Calculations on Ta3CeSe6 (space group P6322, no. 182) (temperature: 300) with r²SCAN yield a τ_4ph⁻¹/τ_tot⁻¹ for heat-carrying modes (r2SCAN-BTE, T = 300 K) of 2.7 % and a Λ at κ_cum/κL = 0.5 (r2SCAN phonon BTE, 300 K) of 62.6 nm.

Calculations on Ag3Ge5P6 (space group I-43m, no. 217) (temperature: 300) with r²SCAN+rVV10 yield a τ_4ph⁻¹/τ_tot⁻¹ for heat-carrying modes (r2SCAN-BTE, T = 300 K) of 23.9 %.

With r²SCAN, we obtain for VNa5S4 (space group Pbca, no. 61) (temperature: 300) a τ_4ph⁻¹/τ_tot⁻¹ for heat-carrying modes (r2SCAN-BTE, T = 300 K) of 7.1 % and a Λ at κ_cum/κL = 0.5 (r2SCAN phonon BTE, 300 K) of 31.2 nm.